Calculations on WAl6 (space group Cmcm) with DFT-r2SCAN yield a density of states at the Fermi energy including spin-orbit interaction of 0.37 per eV per atom and an atomisation energy per atom including spin-orbit effects of 4.19 eV/atom. Calculations on UOAt (space group P4/nmm, #129) with r2SCAN+rVV10 yield an E_above_hull of 0.0 meV atom⁻¹, a volumetric mass density of 9.76 g/cm³ and a formation energy with SOC of -2.251 eV/atom. With DFT-r2SCAN, we obtain for Ti2CN (space group R-3m) a reflectance at 450 nm of 35 %, a reflectance at 550 nm of 29 %, a reflectance at 633 nm of 28 % and a reflectance at 650 nm of 28 %. With PET-MAD-S 1.6 (machine-learned potential), we obtain for ordered Sn₀.₇₅Ge₀.₂₅Se (space group R3m, #160) (remark: without LO-TO splitting) a highest Γ-point phonon frequency of 172 cm^-1. With r2SCAN+rVV10, we obtain for the rock salt-structured VC(110)/Cr(110) interface an interfacial spacing d of 1.47 Å. Calculations on CoNi (space group Pnma) with DFT-r2SCAN yield a main component V_zz of the EFG tensor at Co of 0.46 ×10²¹ V/m², an asymmetry parameter η of the Co EFG tensor of 0.67, a magnitude of C_Q(Co) of 4.69 MHz, a highest NQR transition frequency for Co of 0.957 MHz, a main component V_zz of the EFG tensor at Ni of 0.20 ×10²¹ V/m² and an asymmetry parameter η of the Ni EFG tensor of 0.39. Calculations on ZnAu₂Sr₂ (space group Immm, #71) with DFT-r2SCAN yield an Au 5d orbital occupancy per atom of 9.8, an Au 5d-band center vs. E_F (occupied states) of -4.73 eV, a Zn 3d orbital occupancy per atom of 10 and a Zn 3d-band center vs. E_F (occupied states) of -7.46 eV. Calculations on a V_P center in InCdPS (space group R3m, #160) with r2SCAN+rVV10 with HSE06 band edges (remark: further charges may be stable) yield a (+3/+1) CTL above the VBM of 0.20 eV, a (+3/+1) CTL below the CBM of 1.38 eV, a (+1/0) CTL above the VBM of 1.03 eV, a (+1/0) CTL below the CBM of 0.55 eV, a (0/−1) CTL above the VBM of 1.22 eV and a (0/−1) CTL below the CBM of 0.36 eV. Calculations on IrZn₂MgO₆ (space group R3, #146) with DFT-HSE06 yield a computed minimum direct energy gap of 1.65 eV. Calculations on CoO₂ (space group C2/m, #12) with r2SCAN+U+rVV10 yield an E_above_hull of 200 meV atom⁻¹ and a volumetric mass density of 5.07 g/cm³. Calculations on Mg2Cd2TeSe3 (space group C2) with r2SCAN+rVV10 and r2SCAN (remark: signs depend on the cell's orientation) yield a d34 of -8.1 pC/N and a d36 of -5.4 pC/N. With r2SCAN with spin–orbit coupling, we obtain for CB electrons in cryolite-type YK₃F₆ (space group P2₁/c, #14) a peak thermoelectric power factor per relaxation time at 600 K of 8.9 ×10¹⁰ W/(m K² s) and a peak thermoelectric power factor per relaxation time at 900 K of 16 ×10¹⁰ W/(m K² s).